DFT results

| compound | symmetry | method | electronic density of states near the Fermi level (within about 0.4 eV) [states/eV per atom] | excess enthalpy over a mechanical mixture of P4/mmm Sc$_3$PdGa$_2$ and P4/mmm Sc$_3$PdSn$_2$ [meV per atom] |
|---|---|---|---|---|
| tetragonal Sc$_6$Pd$_2$GaSn$_3$ | #107 | r2SCAN meta-GGA | 0.716 | 11.35 |